DFT results

* BaSrHgGe (#215): r²SCAN E_form -0.6 eV/atom
* Ba3ZnGe3 (#12): r²SCAN EFG Vzz (Zn) -2.63 ×10²¹ V/m², η of the EFG at Zn 0.47, absolute value of the nuclear quadrupole coupling constant of zinc 7.75 MHz, highest NQR transition frequency for Zn 2.23 MHz
* orthorhombic SnS(100)/tetragonal Bi2O2Se(103) interface, coincidence cell 2: r²SCAN+rVV10 work of separation per unit area 0.522 J m⁻², shortest interatomic distance across the interface 2.25 Å, interface dipole 0.197 eV
* Hf4C3O (#65): HSE06 N(E) within ~0.2 eV of EF 0.182 states/eV per atom
* Li14P2O3N6 (#147), at a temperature of 600 K: r²SCAN wavenumber below which modes carry 50% of the heat in a polycrystal with 100 nm grains 117 cm-1, wavenumber below which modes carry 90% of the heat in a polycrystal with 100 nm grains 310 cm-1
* PdTe2O5 (#15): r²SCAN+rVV10 elastic constant C46 -3.8 GPa
* HfTi2AlN (#63): r²SCAN occupation n_2p per N atom 4.1, band center ε_2p − EF of occupied N states -5.23 eV
* Sr2ScGaS5 (#36), Mg_Sc defect, growth conditions most conducive to defect formation: r²SCAN with HSE06 band edges ΔHf (EF = E_VBM + Eg/2) 0.25 eV
* C2H6N10S2 (#2): optB86b-vdW me* 2.74 m0
* pyrite-type NiS2 (#205): RPBE spin moment per Ni atom 0.85 μB; vs measured: ordered moment = 1.17 μB (for Ni)
* BaRuIrO6 (#149), at a temperature of 300 K: r²SCAN median speed of the phonons responsible for heat conduction along the hardest heat-flow direction 1.4 km s⁻¹, median lifetime of heat-carrying phonons along the direction of lowest thermal conductivity 12 ps
* Nb2MnRh3 (#65): r²SCAN average volume per atom 15 Å3/atom